* Pt3Au2 in R-3m: DFT (r2SCAN) plasma frequency along a 6.37 eV, plasma frequency along b 6.37 eV, plasma frequency along c 4.54 eV